{"formula": "CrFe₂AlC", "sg": "P4/mmm", "xc": "r2SCAN meta-GGA", "μ_0M [T]": 0.075, "P(E_F) [%]": -18}
{"formula": "Nb₂WFe", "sg": "P4/mmm", "xc": "r2SCAN meta-GGA", "μ_0M [T]": 0.23, "P(E_F) [%]": 27}
{"formula": "VTe₂", "sg": "C2/m", "xc": "r²SCAN+rVV10", "μ_0M [T]": 0.20, "P(E_F) [%]": 57}
{"formula": "full-Heusler Co₂MnAl", "xc": "r2SCAN meta-GGA", "μ_0M [T]": 1.06, "P(E_F) [%]": 37, "measured": "saturation magnetisation 0.988 T (bulk)"}
{"formula": "C₁₂H₁₂AgCuN₃O₇", "sg": "P1̄", "xc": "r²SCAN+rVV10", "μ_0M [T]": 0.032}
{"formula": "Y₂CoC₄", "sg": "Ibam", "xc": "r2SCAN meta-GGA", "μ_0M [T]": 0.10, "P(E_F) [%]": 6}
{"formula": "Cs₄RbPu₃O₁₂", "sg": "I4/mmm", "xc": "r²SCAN+U", "μ_0M [T]": 0.095}
{"formula": "TaNiVS₄", "sg": "Imma", "xc": "r2SCAN meta-GGA", "μ_0M [T]": 0.16, "P(E_F) [%]": 36}
{"formula": "Co5Ni4Pt4", "sg": "I4/m", "xc": "r2SCAN meta-GGA", "μ_0M [T]": 1.05, "P(E_F) [%]": -72}
{"formula": "V₃SeBr₇", "sg": "Cm", "xc": "r²SCAN+U+rVV10", "μ_0M [T]": 0.24}
{"formula": "MgMnF₆", "sg": "R3̄", "xc": "r²SCAN+U", "remark": "the magnetic order is undecided", "μ_0M [T]": 0.37, "energetic preference for ferromagnetism over the lowest-lying alternative ordering [meV per magnetic atom]": 0.0}
{"formula": "Sc₆Co₂In", "sg": "Immm", "xc": "r2SCAN meta-GGA", "μ_0M [T]": 0.007, "P(E_F) [%]": -4}